| Crystal | Space group | Case | Functional | Remark | Result |
|---|---|---|---|---|---|
| Na4Ga3Ge3O12Cl | P-43n | - | DFT-r2SCAN | - | frequency of the strongest IR mode 779 cm^-1; integrated intensity of the strongest infrared absorption band 4976 km/mol; total infrared absorption intensity 10344 km/mol; maximum polar-mode LO frequency ω$_{LO}$ 854 cm^-1 |
| orthorhombic CaN$_4$Ta$_2$ | Ama2 | - | DFT-r2SCAN | - | ε$_∞$ (r2SCAN) 9.21 |
| orthorhombic AuInPt$_2$ | Cmmm | - | DFT-r2SCAN | - | E$_f$ -0.30 eV atom⁻¹ |
| monoclinic O$_4$SrY | Cm | - | PBEsol+SOC | doubtful: a missing or small moment may come from starting with too little spin, or none | average DOS within approximately ±0.2 eV of the Fermi level 0.977 states/eV per atom |
| trigonal S$_5$TeW$_2$Zr | P3m1 | - | HSE06+D3(BJ) | - | average DOS within approximately ±0.2 eV of the Fermi level 0.171 states/eV per atom |
| rhombohedral As$_2$Ca$_3$O$_8$ | R$\bar{3}$m | - | DFT-HSE06 | - | calculated VBM–CBM gap 6.19 eV |
| Ga$_2$O$_3$-SnO$_2$-SiO$_2$ glass (36.1 mol% Ga$_2$O$_3$ and 17.7 mol% SiO$_2$, balance SnO$_2$) | - | - | r²SCAN with HSE06's shift | a learned potential made the glass | refractive index at a wavelength of 633 nm 1.915 |
| Sc5Zn4Ga | P4/mmm | - | DFT-r2SCAN | - | n(Ga 4p) per atom summed over filled states 2.6; normalized first moment of the occupied Ga 4p projected density of states about E$_F$ -2.44 eV |
| tetragonal As$_2$MgPd$_7$Te$_2$ | I4/mmm | $\mathrm{P_{As}}$ center, 1-in-4 replacement | DFT-r2SCAN | - | a-axis length 3.941 Å; cell length c 29.10 Å; mean dopant-site bond length (CN = 5) 2.326 Å; volume change per atom -0.999 % |
| cubic ZnS(110)/AgGaS$_2$(101) stack | - | - | r²SCAN+rVV10 | - | W$_{sep}$ 0.714 J/m^2; shortest interatomic distance across the interface 2.33 Å; interface dipole 0.101 eV |
| Cs2TiCl2F4 | C2/m | - | r²SCAN+rVV10 | - | valence-band separation E$_{v1}$ − E$_{v2}$ 0.00 eV |
| tetragonal Ag$_2$HfO$_5$Ti | I4/mmm | - | DFT-r2SCAN | - | E$_f$ -2.19 eV atom⁻¹ |
| Ag6SiO4(SO4) | I41/amd | - | HSE06 + SOC | - | thermopower S (undoped, a direction, 600 K) -238 μV K⁻¹; thermopower S (undoped, a direction, 900 K) -226 μV K⁻¹; intrinsic c-axis thermopower at 600 K -437 μV K⁻¹; intrinsic c-axis thermopower at 900 K -345 μV K⁻¹ |
| orthorhombic ordered Mg$_{0.5}$Zn$_{0.5}$Se(010) | Pmc2$_1$ | terminated by ZnSe over MgSe, from the bulk band edges | DFT-HSE06 | - | surface ionization potential 6.86 eV |
| YAgTe2 | P-421m | Te vacancy, in the growth that favours it most | r²SCAN+rVV10 with HSE06 band edges | - | defect formation energy at mid-gap 2.90 eV |
| CuAsO4 | C2/m | interstitial O | r²SCAN+rVV10 with HSE06 band edges | - | ZPL (h⁺ capture at q = 0) 1.35 eV |
| Ta2AlC MAX phase | P63/mmc | - | DFT-r2SCAN | - | plasma energy ħω_p along a 5.9 eV; ω$_p$ (E ∥ c) 2.5 eV |
| alpha-AgS$_2$Sb | C2/c | at 300 kelvin | DFT-r2SCAN | - | frequency below which phonons contribute 50% of κ$_L$ 22 cm^-1; frequency below which phonons contribute 90% of κ$_L$ 82 cm^-1 |
| monoclinic Br$_8$HgSn$_4$ | C2/m | - | r²SCAN+rVV10 | - | centre of gravity of the occupied Br 4p states with respect to the top of the valence band -2.14 eV |
| monoclinic LuS$_4$Ta | C2/c | under uniaxial strain of +1.5% in the [001] direction | PET-MAD-S 1.6 (machine-learned potential) | - | strain-induced change in total energy 1.892 meV atom⁻¹; uniaxial stress (tension positive) 1.937 GPa |
| hexagonal LaAg$_3$(CN)$_6$·3H$_2$O | P6$_3$/mcm | - | r²SCAN+rVV10 | - | rigidity modulus 14.8 GPa; Young's modulus 39.2 GPa; Poisson ratio (ν) 0.33; crystal density 3.25 g/cm³; bulk modulus of elasticity 22.9 GPa; universal anisotropic index 4.0 |
| beta-Ga$_2$O$_3$ | - | nearest-neighbor $\mathrm{Cl_{O}}$–$\mathrm{Zr_{Ga}}$ pair | DFT-r2SCAN | the host may rearrange around Cl_O–Zr_Ga(0); at or just beyond a band edge in HSE06 | (2+/0) transition level above the valence band 3.58 eV |
| Hf2MnAg | P4/mmm | - | DFT-r2SCAN | - | bulk modulus B$_0$ 138 GPa |
| Cu7Ag | C2/m | - | DFT-r2SCAN | - | ε′(633 nm) -11; optical dielectric constant (imaginary part, 633 nm) 7.5 |